DFT results

Task: estimate the r²SCAN result for triclinic PtSc$_{6}$Cl$_{10}$ in P-1.
Answer: magnetization M 0.00 Bohr magnetons per atom